Simulation summary

According to r2SCAN+rVV10, TiGeTe4 (Cmc21, #36) has an effective hole mass for density of states calculations of 0.67 m0, an effective density of states for holes at T = 300 K of 1.4e+19 cm^-3 and an E(VB) − E(VB−1) of 0.08 eV.
According to r2SCAN+rVV10, LiScI4 (C2/m, #12) has an effective hole mass for density of states calculations of 3.3 m0, an effective density of states for holes at T = 300 K of 1.5e+20 cm^-3 and an E(VB) − E(VB−1) of 0.00 eV.
According to r2SCAN+rVV10, RbTaOBr4 (C2, #5) has an effective hole mass for density of states calculations of 4.5 m0, an effective density of states for holes at T = 300 K of 2.4e+20 cm^-3 and an E(VB) − E(VB−1) of 0.01 eV.
According to r2SCAN+rVV10, TlPH2Se2 (C2/m) has an effective hole mass for density of states calculations of 2.9 m0, an effective density of states for holes at T = 300 K of 1.2e+20 cm^-3 and an E(VB) − E(VB−1) of 0.06 eV.